First-principles data

Q: What does r²SCAN+rVV10 give for amorphous Si21.5Mg14.9Ti1.9O61.7 (remark: a learned potential made the glass)?
A: The density is 2.76 g/cm³.

Task: estimate the r²SCAN+rVV10 result for monolayer InSe on As(0001).
Answer: unrelaxed work of separation 0.228 J/m², spacing 3.37 Å, work function of the contact 4.65 eV and change of vacuum level on adding the sheet -0.00471 eV

Task: estimate the r²SCAN+rVV10 result for ReNClF5 (P21/m).
Answer: shear modulus 7.9 GPa, Young's modulus 20.3 GPa, Poisson ratio 0.29, density 4.48 g/cm³, hydrostatic bulk modulus 13.5 GPa and universal anisotropy index 8.3

Task: estimate the r²SCAN+rVV10 result for C9H14O2 (P21).
Answer: shear modulus 7.1 GPa, Young's modulus 17.7 GPa, Poisson ratio 0.24, density 1.29 g/cm³, hydrostatic bulk modulus 11.0 GPa and universal anisotropy index 0.42

Q: What does r²SCAN+rVV10 give for V2O5 (C2/m) (at T = 300 K)?
A: The lattice thermal conductivity is 7.4 W/(m K), the isotopically pure lattice thermal conductivity is 7.4 W/(m K), the lattice thermal conductivity in 100 nm grains is 5.3 W/(m K), the lattice thermal diffusivity is 3.1 mm²/s, the isochoric heat capacity is 2.39 MJ/(m³ K) and the heat capacity weighted anharmonic linewidth percent of frequency is 2.6.
Measurements on V2O5 (Pmmn) find a thermal conductivity of 4.4 W/(m K) (298 K).

Task: estimate the SevenNet-0+D3(BJ) (machine-learned potential) result for SnLi2Br6 (R-3) (under 4 GPa).
Answer: lowest optical phonon at the zone centre (negative if imaginary) 80.23 cm⁻¹

Task: estimate the r²SCAN+rVV10 result for the MoTa6(001) surface (C2/m).
Answer: surface energy 3.15 J/m²

Task: estimate the r²SCAN+rVV10 with HSE06 band edges result for a NbSe2(0001) (P63/mmc)/Bi2Se3(0001) (R-3m) stack (remark: this method failed a lab check: a barrier's change between two metals on one substrate).
Answer: hole barrier 0.121 eV